{"formula": "La3CuSiSe7", "sg": "P63", "xc": "r²SCAN+rVV10", "Pugh's ductility index (B/G)": 1.90, "P-wave velocity VP [km/s]": 4.17, "transverse elastic wave velocity vt [km/s]": 2.32, "average acoustic velocity [km/s]": 2.58, "Debye temperature θD [K]": 262, "glass limit of κ_lat [W/m·K]": 0.57}
{"formula": "TlSe-type In0.5Ga0.5Te", "xc": "r²SCAN+rVV10", "Pugh's ductility index (B/G)": 1.52, "P-wave velocity VP [km/s]": 2.79, "transverse elastic wave velocity vt [km/s]": 1.65, "average acoustic velocity [km/s]": 1.83, "Debye temperature θD [K]": 176, "glass limit of κ_lat [W/m·K]": 0.35}
{"formula": "ZnIrF6", "sg": "R-3", "xc": "r²SCAN", "Pugh's ductility index (B/G)": 1.62, "P-wave velocity VP [km/s]": 3.39, "transverse elastic wave velocity vt [km/s]": 1.97, "average acoustic velocity [km/s]": 2.19, "Debye temperature θD [K]": 281, "glass limit of κ_lat [W/m·K]": 0.76}
{"formula": "tetragonal HfTi2Al2", "sg": "P4/mbm, no. 127", "xc": "r²SCAN", "remark": "metallic, and in good metals electrons carry most of the heat", "Pugh's ductility index (B/G)": 1.33, "P-wave velocity VP [km/s]": 6.08, "transverse elastic wave velocity vt [km/s]": 3.72, "average acoustic velocity [km/s]": 4.11, "Debye temperature θD [K]": 469, "glass limit of κ_lat [W/m·K]": 1.1}
{"formula": "La2Rh4InSb3", "sg": "P-4m2", "xc": "r²SCAN", "remark": "metallic, and in good metals electrons carry most of the heat", "Pugh's ductility index (B/G)": 3.34, "P-wave velocity VP [km/s]": 4.36, "transverse elastic wave velocity vt [km/s]": 2.01, "average acoustic velocity [km/s]": 2.27, "Debye temperature θD [K]": 242, "glass limit of κ_lat [W/m·K]": 0.60}
{"formula": "tetragonal CaLaCo4Ge4", "sg": "P4/mmm, no. 123", "xc": "r²SCAN", "remark": "metallic, and in good metals electrons carry most of the heat", "Pugh's ductility index (B/G)": 1.59, "P-wave velocity VP [km/s]": 5.03, "transverse elastic wave velocity vt [km/s]": 2.94, "average acoustic velocity [km/s]": 3.26, "Debye temperature θD [K]": 379, "glass limit of κ_lat [W/m·K]": 0.92}
{"formula": "rhombohedral SrMg2Al9", "sg": "R-3m, no. 166", "xc": "r²SCAN", "remark": "metallic, and in good metals electrons carry most of the heat", "Pugh's ductility index (B/G)": 2.79, "P-wave velocity VP [km/s]": 5.97, "transverse elastic wave velocity vt [km/s]": 2.94, "average acoustic velocity [km/s]": 3.30, "Debye temperature θD [K]": 365, "glass limit of κ_lat [W/m·K]": 0.91}
{"formula": "C14H8N2O4", "sg": "Pc", "xc": "r²SCAN+rVV10", "Pugh's ductility index (B/G)": 3.26, "P-wave velocity VP [km/s]": 3.41, "transverse elastic wave velocity vt [km/s]": 1.59, "average acoustic velocity [km/s]": 1.79, "Debye temperature θD [K]": 249, "glass limit of κ_lat [W/m·K]": 0.80}